Calculated properties

At the HSE06 level, a native sulfur interstitial in NbAgRb2S4 [Fddd] shows a transition level above valence band (+2/+1) of 0.06 eV, a transition level below conduction band (+2/+1) of 3.07 eV, a transition level above valence band (+1/0) of 0.23 eV and a transition level below conduction band (+1/0) of 2.90 eV.

According to DD-RSH-CAM, Si on Ga's site in InGa3N4 [P-43m] (remark: further charges may be stable) has a transition level above valence band (+1/0) of 2.38 eV and a transition level below conduction band (+1/0) of 0.02 eV.

At the HSE06 level, N vacancy in Mg2AsN3 [Cmc21] (site 8b at 0.15 0.19 0.41) (remark: further charges may be stable) shows a transition level above valence band (+1/0) of 3.47 eV and a transition level below conduction band (+1/0) of 0.63 eV.

At the r²SCAN level, a pair made of a germanium substitutional on silicon and a phosphorus substitutional on silicon in β-silicon nitride (remark: Ge_Si–P_Si(-3) has rearranged away from the named sites; some electrons of Ge_Si–P_Si(-3) may be the host's own; Ge_Si–P_Si(-5) has rearranged away from the named sites; some electrons of Ge_Si–P_Si(-5) may be the host's own; Ge_Si–P_Si(-5) may not be converged) shows a transition level above valence band (-3/-5) of 4.90 eV.

At the r2SCAN with HSE06 band edges level, Sr on Cs's site in CsSbF4 [Pbam] (site 4h at 0.14 0.76 0.5) shows a transition level above valence band (+1/0) of 3.16 eV and a transition level below conduction band (+1/0) of 2.68 eV.

According to r2SCAN with HSE06 band edges, a sulfur substitutional on fluorine in lithium hexafluoroantimonate(V) (LiSbF6) [R-3] (remark: further charges may be stable) has a transition level above valence band (+3/+2) of 2.01 eV, a transition level below conduction band (+3/+2) of 5.75 eV, a transition level above valence band (+2/+1) of 2.82 eV, a transition level below conduction band (+2/+1) of 4.94 eV, a transition level above valence band (+1/0) of 3.44 eV and a transition level below conduction band (+1/0) of 4.33 eV.

At the r2SCAN with HSE06 band edges level, a selenium substitutional on oxygen in indium gallium zinc oxide (ZnInGaO4) [R3m] (3a position with (x, y, z) = (0, 0, 0.36)) (remark: further charges may be stable) shows a transition level above valence band (+4/+2) of 0.91 eV, a transition level below conduction band (+4/+2) of 2.10 eV, a transition level above valence band (+2/+1) of 0.94 eV, a transition level below conduction band (+2/+1) of 2.06 eV, a transition level above valence band (+1/0) of 1.22 eV and a transition level below conduction band (+1/0) of 1.79 eV.

According to DD-RSH-CAM, a silver-on-barium antisite in Ag2BaO2 [I41/amd] has a transition level above valence band (-1/-2) of 3.33 eV, a transition level below conduction band (-1/-2) of 0.43 eV, a transition level above valence band (-2/-3) of 3.40 eV and a transition level below conduction band (-2/-3) of 0.36 eV.

At the HSE06 level, interstitial Cu in TlHCO2 [Pnna] (remark: further charges may be stable) shows a transition level above valence band (+2/+1) of 0.46 eV, a transition level below conduction band (+2/+1) of 3.95 eV, a transition level above valence band (+1/-1) of 3.31 eV and a transition level below conduction band (+1/-1) of 1.10 eV.

At the PBE0 level, a pair made of a nitrogen substitutional on oxygen and a titanium substitutional on hafnium in hafnium orthosilicate (HfSiO4) [I41/amd] (remark: N_O–Ti_Hf(+4) may not be converged; the host may rearrange around N_O–Ti_Hf(+4)) shows a transition level above valence band (+4/+3) of 1.25 eV.

According to HSE06, a silver-on-tantalum antisite in TaAg3S4 [P-43m] (remark: further charges may be stable) has a transition level above valence band (-2/-3) of 2.53 eV and a transition level below conduction band (-2/-3) of 0.25 eV.

At the r²SCAN level, a selenium substitutional on oxygen in glassy O-Zr (33.3 at.% Zr, balance O) (site average) (remark: the same calculation in HSE06 failed its lab check; a learned potential made the glass) shows a transition level above valence band (+2/+1) of 1.89 eV, a transition level above valence band (+1/0) of 1.23 eV, a transition level above valence band (0/-1) of 3.71 eV and a transition level above valence band (+2/0) of 1.56 eV.

According to r2SCAN with HSE06 band edges, N on O's site in LuTaO4 [I41/a] (remark: further charges may be stable) has a transition level above valence band (+3/+2) of 0.95 eV, a transition level below conduction band (+3/+2) of 5.06 eV, a transition level above valence band (+2/-1) of 1.87 eV and a transition level below conduction band (+2/-1) of 4.14 eV.

According to DD-RSH-CAM, a lanthanum substitutional on mercury in Hg3Rb2S4 [Ibam] (Wyckoff site 8g, x = 0, y = 0.34, z = 0.25) has a transition level above valence band (+2/+1) of 0.32 eV and a transition level below conduction band (+2/+1) of 3.07 eV.

At the HSE06 level, a silicon substitutional on germanium in glassy O-Ge (33.3 at.% Ge, balance O) (site average) (remark: this method failed its lab check; a learned potential made the glass; the carrier often lies away from the defect) shows a transition level above valence band (+1/0) of 0.45 eV and a transition level below conduction band (+1/0) of 4.77 eV.

According to HSE06, a zirconium substitutional on erbium in ErNaS2 [R-3m] (remark: further charges may be stable; 4f levels left out) has a transition level above valence band (+1/0) of 2.66 eV, a transition level below conduction band (+1/0) of 0.60 eV, a transition level above valence band (0/-1) of 3.24 eV and a transition level below conduction band (0/-1) of 0.01 eV.